Ba2GeTe3 (P-3m1, trigonal)
functional: mBEEF
unit cell volume (Z = 1): 230.1 Å³

PbRb2Cl6 (Fm-3m, cubic)
functional: DFT-LDA
volume of the conventional unit cell: 963.4 Å³
number of atoms in the cell: 36

PbSnTe3 (Pnma)
functional: r2SCAN+rVV10
volume of the conventional unit cell (20 atoms): 671.2 Å³
volume per atom: 33.56 Å³

RhCaGe (Pnma, orthorhombic)
functional: r²SCAN
volume of the unit cell (Z = 4): 226.3 Å³
volume per atom: 18.86 Å³

GaAl3Ti2Lu (Fmm2, orthorhombic)
functional: r2SCAN+SOC
cell volume V (28 atoms): 493.1 Å³

V3Ta3Ti2 (Immm, orthorhombic)
functional: SG4
cell volume: 251.4 Å³
number of formula units Z: 2

Al2CuAg2 (R-3m, rhombohedral)
functional: GGA-PBEsol
cell volume V (hexagonal axes, Z = 3): 227.4 Å³

MgTi5N6 (C2/m)
functional: SevenNet-0 (machine-learned potential)
unit cell volume (Z = 2): 232.9 Å³

NaH2As3O9 (P-1, triclinic)
functional: r2SCAN+rVV10
conventional cell volume: 339.6 Å³
number of atoms in the cell: 30

VPt2Sb3 (Imm2)
functional: r2SCAN+rVV10
cell volume V (72 atoms): 1518 Å³

SrCa2Te3 (P-3m1)
functional: GGA-PBEsol
conventional cell volume (Z = 1): 196.4 Å³
volume per atom: 32.73 Å³

NiIrSr2O6 (Fm-3m, cubic)
functional: r²SCAN
cell volume (40 atoms): 483.0 Å³

AgPO3 (P2_12_12_1, orthorhombic)
functional: r²SCAN
cell volume: 278.8 Å³
number of atoms in the cell: 20

GaIn2BaNaP4 (P-42m, tetragonal)
functional: GGA-PBE
unit-cell volume (Z = 1): 257.6 Å³

CuSc5Se8 (F-43m, cubic)
functional: r²SCAN
unit cell volume (Z = 4): 1367 Å³

Hg9Te (R3m, rhombohedral)
functional: r2SCAN+rVV10
unit cell volume (hexagonal axes, Z = 6): 1700 Å³